Computed values

## hexagonal zinc tin nitride in P-6m2, hexagonal
PBE+D3(BJ) results
unit cell volume: 59.14 Å³
number of formula units Z: 1

## Au2In in Pnma
PET-OMat-S (machine-learned potential) results
unit cell volume (12 atoms): 239.3 Å³

## hexagonal Hg3Na in P63/mmc, hexagonal
DFT (PBEsol) results
unit cell volume (8 atoms): 184.4 Å³
volume per atom: 23.05 Å³

## rhombohedral TaVCSi in R3m, rhombohedral
SevenNet-l3i5 (machine-learned potential) results
unit cell volume (hexagonal axes): 151.7 Å³
number of formula units Z: 3

## monoclinic PdPt3Si4 in Pm, monoclinic
DFT (PBE) results
unit cell volume: 122.6 Å³
number of formula units Z: 1
volume per atom: 15.32 Å³

## monoclinic CoSb2 in P21/c
DFT (r2SCAN) results
unit cell volume (Z = 4): 241.0 Å³

## orthorhombic CsPSSe2 in Immm, orthorhombic
hybrid DFT (HSE06) results
unit cell volume: 717.9 Å³
number of formula units Z: 4

## cubic BiCoTi in F-43m, cubic
TPSSh results
unit cell volume: 211.6 Å³
number of formula units Z: 4

## orthorhombic Mn3CrV in Cmcm, orthorhombic
DFT (r2SCAN) results
unit cell volume: 282.0 Å³
number of formula units Z: 4
volume per atom: 14.10 Å³

## rhombohedral Ta2KRb3Cs2O8 in R3, rhombohedral
DFT (r2SCAN) results
unit cell volume (hexagonal axes): 3417 Å³
number of formula units Z: 9

## Hf2Pt2ZnHg in P-1
hybrid DFT (HSE06) results
unit cell volume (6 atoms): 107.9 Å³
volume per atom: 17.99 Å³

## SnPtS2Se2 in Imm2
rev-vdW-DF2 results
unit cell volume: 582.6 Å³
number of atoms in the cell: 24

## NbW in Cmmm
SevenNet-l3i5 (machine-learned potential) results
unit cell volume: 68.27 Å³
number of atoms in the cell: 4

## rhombohedral ordered Cd0.5Zn0.5Te in R3m, rhombohedral
DFT (PBE) results
unit cell volume (hexagonal axes): 399.3 Å³
number of atoms in the cell: 12

## tetragonal Pd3V2 in I4/mmm, tetragonal
DFT (r2SCAN) results
unit cell volume (10 atoms): 145.4 Å³

## triclinic GdY2Sc3O12 in P1, triclinic
DFT (r2SCAN) results
unit cell volume (18 atoms): 212.4 Å³

## monoclinic Y4Si3GeO14 in P21, monoclinic
DFT (PBEsol) results
unit cell volume: 541.5 Å³
number of formula units Z: 2
volume per atom: 12.31 Å³

## tetragonal Ga2GeTe in I-42d, tetragonal
PBEsol+D3 results
unit cell volume: 414.8 Å³
number of formula units Z: 4
volume per atom: 25.92 Å³

## rock-salt muriate of potash in Fm-3m, cubic
DFT (r2SCAN) results
unit cell volume (8 atoms): 245.3 Å³

## tetragonal Hg-1201 in P4/mmm, tetragonal
DFT (r2SCAN) results
unit cell volume: 145.6 Å³
number of atoms in the cell: 8
volume per atom: 18.20 Å³

## rhombohedral ZrCs4GeCl12 in R-3m, rhombohedral
PET-OMat-S (machine-learned potential) results
unit cell volume (hexagonal axes): 1828 Å³
number of atoms in the cell: 54
volume per atom: 33.84 Å³

## orthorhombic Sc6SbSe4 in Cmcm, orthorhombic
DFT (PBEsol) results
unit cell volume: 907.7 Å³
number of atoms in the cell: 44

## cubic aluminium monotelluride in Fm-3m, cubic
hybrid DFT (HSE06) results
unit cell volume: 196.1 Å³
number of formula units Z: 4

## orthorhombic GaAlIn2Ba4O10 in Imm2, orthorhombic
rMS-RPBEl results
unit cell volume: 576.4 Å³
number of formula units Z: 2

## tetragonal CrSrO2 in P4/mmm, tetragonal
hybrid DFT (HSE06) results
unit cell volume (Z = 1): 54.72 Å³

## trigonal NbTiHf4N6 in P3m1, trigonal
DFT (LDA) results
unit cell volume: 128.8 Å³
number of formula units Z: 1
volume per atom: 10.73 Å³

## monoclinic ordered Sc0.5In0.5N in P2/m, monoclinic
PET-OMAD-S (machine-learned potential) results
unit cell volume (12 atoms): 142.4 Å³

## hexagonal Al9Ni2Rb in P6/mmm, hexagonal
DFT (r2SCAN) results
unit cell volume: 214.1 Å³
number of formula units Z: 1
volume per atom: 17.84 Å³

## tetragonal PtWHf2 in P4/mmm, tetragonal
DFT (LDA) results
unit cell volume: 69.17 Å³
number of atoms in the cell: 4

## full-Heusler GaFeCo2
DFT (r2SCAN) results
unit cell volume (Z = 4): 182.4 Å³

## rhombohedral CrTiB4 in R-3m, rhombohedral
DFT (r2SCAN) results
unit cell volume (hexagonal axes): 295.2 Å³
number of formula units Z: 6
volume per atom: 8.200 Å³

## monoclinic Ca2AsP5 in Cm, monoclinic
PET-OMAD-S (machine-learned potential) results
unit cell volume: 316.1 Å³
number of formula units Z: 2